InAu2Sb [Pm], [010] axis strained uniaxially by +1.5% / DFT (r2SCAN) (remark: without LO-TO splitting) / maximum zone-center phonon frequency (no LO-TO splitting) 141 cm-1
MgCu2SiS2Se2 [Fmm2] / DFT-PBEsol (remark: without LO-TO splitting) / maximum zone-center phonon frequency (no LO-TO splitting) 462 cm-1
NaTlCaS2 [C2/m] / DFT-PBEsol (remark: without LO-TO splitting) / maximum zone-center phonon frequency (no LO-TO splitting) 237 cm-1
GaSbSSe3 [P1] / DFT (r2SCAN) (remark: without LO-TO splitting) / maximum zone-center phonon frequency (no LO-TO splitting) 351 cm-1